DFT-r2SCAN run on beryllium selenide (BeSe) (space group P4_2/mnm) finished: cell volume V (Z = 4) = 144.5 Å³
DFT-r2SCAN run on BaSrBiAlO6 (space group F-43m) finished: cell volume V (Z = 4) = 519.6 Å³